DFT results

InGaHfF6 (C2) | HSE06 | electronic permittivity 2.63 | refractive index 1.62 | birefringence 0.068 | reflectance below the gap 0.056 | electronic polarisability 15.0 Å³ per formula unit
MnTiSnO6 (P42nm) | r2SCAN+U | mean electron effective mass 1.20 electron masses
LiBiTi2O6 (P4mm) | LDA+U (remark: doubtful: it relaxed to a cell whose proportions differ from the given one's by over 8%) | hole mass (harmonic mean over directions) 0.497 m_e | elastic constant C11 267.3 GPa | elastic constant C12 58.03 GPa | elastic constant C13 84.99 GPa | elastic constant C33 64.68 GPa
silver triflate (R-3) | r2SCAN and r2SCAN+rVV10 | electronic permittivity 2.43 | ionic permittivity 2.03 | refractive index 1.56 | birefringence 0.048 | reflectance below the gap 0.048 | electronic polarisability 9.57 Å³ per formula unit
Zr6MnFe5 (Immm) | r2SCAN | magnetisation 0.41 T | spin polarisation at Fermi level -21 %
Hf6FeSn2 (P-62m) | r2SCAN | shear modulus 61.4 GPa | Young's modulus 158 GPa | Poisson ratio 0.29 | density 12.2 g/cm³ | hydrostatic bulk modulus 123 GPa | universal anisotropy index 0.60
CsCrP2S7 (C2) | r2SCAN | mean on site force constant (Cs) 20 N/m | mean on site force constant (Cr) 186 N/m | mean on site force constant (P) 369 N/m | mean on site force constant (S) 157 N/m
Ca4PuH10 (R-3m) | r2SCAN | reflectance (450 nm) 11 % | reflectance (550 nm) 11 % | reflectance (633 nm) 12 % | reflectance (650 nm) 14 %
hexagonal GaS (0001)/rhombohedral UO2F2 (0001) interface | r2SCAN+rVV10 with HSE06 band edges | valence offset (film less substrate) 3.17 eV | conduction offset (film less substrate) 1.14 eV
ordered HfSn0.5Ge0.5O4 (I-4m2), +2.25% shear strain between [110] and [001] | vdW-DF2 | calculated band gap 3.22 eV
niobium dioxide (I41/a), at 600 K | r2SCAN | cubic forces at classical thermal displacements percent of harmonic 22 | four phonon percent of heat carrying phonons scattering 7 | tunnelling percent of conductivity 21
Tl2ZnSiTe4 (I-42m) | HSE06 | formation energy -0.36 eV per atom